First-principles data

NaBaAgH4 in P3m1, no. 156 / r2SCAN / energy above hull 36 meV/atom / cohesive energy 2.51 eV/atom / density 4.16 g/cm³
Rb3K3Te4S2 in P-62m, no. 189 / r²SCAN+rVV10 / energy above hull 53 meV/atom / cohesive energy 2.80 eV/atom / density 3.25 g/cm³ / formation energy with spin-orbit coupling -1.007 eV/atom
SrRhNpO6 in P-31c, no. 163 / r2SCAN / energy above hull 116 meV/atom / cohesive energy 5.57 eV/atom / density 6.56 g/cm³ / formation energy with spin-orbit coupling -2.431 eV/atom
BaCa6O(AsO4)4 in R-3m / r2SCAN / energy above hull 0.0 meV/atom / cohesive energy 5.21 eV/atom / density 4.00 g/cm³
Ga4Sb2O9 in Pbam, no. 55 / r2SCAN / energy above hull 0.0 meV/atom / cohesive energy 4.66 eV/atom / density 5.77 g/cm³ / formation energy with spin-orbit coupling -1.857 eV/atom
Rb2PbHBr5 in Cmc2_1, no. 36 / r²SCAN+rVV10 / energy above hull 32 meV/atom / cohesive energy 2.91 eV/atom / density 4.42 g/cm³ / formation energy with spin-orbit coupling -1.261 eV/atom
LiInHfBr6 in P-31c, no. 163 / r²SCAN+rVV10 / energy above hull 41 meV/atom / cohesive energy 3.62 eV/atom / density 4.56 g/cm³ / formation energy with spin-orbit coupling -1.412 eV/atom
In3AsSe2S in Pmn2_1, no. 31 / r²SCAN+rVV10 / energy above hull 36 meV/atom / cohesive energy 3.35 eV/atom / density 5.09 g/cm³
Na3Cr2H9 in P-3m1, no. 164 / r2SCAN / energy above hull 3 meV/atom / cohesive energy 2.42 eV/atom / density 2.06 g/cm³
C14H12N4O4 in P-1 / r²SCAN+rVV10 / energy above hull 306 meV/atom / cohesive energy 5.07 eV/atom / density 1.53 g/cm³
K3Y3ZrTe8 in R-3m / r²SCAN+rVV10 / energy above hull 27 meV/atom / cohesive energy 4.30 eV/atom / density 4.57 g/cm³ / formation energy with spin-orbit coupling -1.509 eV/atom
Cs3PdS2 in R-3c / r²SCAN+rVV10 / energy above hull 135 meV/atom / cohesive energy 3.12 eV/atom / density 4.06 g/cm³
ScInSe2 in R-3m / r²SCAN+rVV10 / energy above hull 36 meV/atom / cohesive energy 4.43 eV/atom / density 5.27 g/cm³
LaIrF6 in P-31c / r2SCAN / energy above hull 92 meV/atom / cohesive energy 4.97 eV/atom / density 5.85 g/cm³ / formation energy with spin-orbit coupling -2.946 eV/atom
LiSrLaO3 in Pnma, no. 62 / r2SCAN / energy above hull 0.0 meV/atom / cohesive energy 5.67 eV/atom / density 5.63 g/cm³
C6H7Br2NO in P2_1/c, no. 14 / r²SCAN+rVV10 / energy above hull 399 meV/atom / cohesive energy 4.36 eV/atom / density 2.17 g/cm³
CrSnF4 in C2/c, no. 15 / r²SCAN+U / energy above hull 82 meV/atom / density 4.72 g/cm³ / formation energy with spin-orbit coupling -2.547 eV/atom
lithium indium pyrophosphate in P2_1, no. 4 / r2SCAN / energy above hull 0.0 meV/atom / cohesive energy 5.15 eV/atom / density 3.53 g/cm³; vs measured: density = 3.58 g/cm³ (monoclinic, calculated from lattice parameters)
AlVO4 in I-4 / r2SCAN / energy above hull 40 meV/atom / cohesive energy 6.09 eV/atom / density 1.93 g/cm³
C7H9ClN4O in P-1 / r²SCAN+rVV10 / energy above hull 141 meV/atom / cohesive energy 4.76 eV/atom / density 1.64 g/cm³
CsLi2(NH2)3 in Cmcm, no. 63 / r²SCAN+rVV10 / energy above hull 0.0 meV/atom / cohesive energy 3.26 eV/atom / density 2.55 g/cm³
C4H10CuIN2 in C2/m / r²SCAN+rVV10 / energy above hull 132 meV/atom / cohesive energy 4.02 eV/atom / density 2.64 g/cm³ / formation energy with spin-orbit coupling -0.167 eV/atom
MgHBr in Pbca, no. 61 / r²SCAN+rVV10 / energy above hull 78 meV/atom / cohesive energy 2.79 eV/atom / density 3.14 g/cm³
CaLaNpO6 in P-31c, no. 163 / r2SCAN / energy above hull 74 meV/atom / cohesive energy 6.21 eV/atom / density 6.02 g/cm³ / formation energy with spin-orbit coupling -3.208 eV/atom